In the lab, Cu (fcc, Fm-3m) shows a mean surface energy of 1.75 J/m². According to r2SCAN meta-GGA, the fcc Cu (111) surface has a surface energy of 1.59 J/m².